First-principles data

r2SCAN gives Zr2Se3 [P21/m] an elastic stiffness constant C44 of 47.3 GPa, an elastic stiffness constant C55 of 37.7 GPa, an elastic stiffness constant C66 of 29.7 GPa, an elastic stiffness constant C15 of -1.1 GPa, an elastic stiffness constant C25 of 9.4 GPa and an elastic stiffness constant C35 of 19.8 GPa.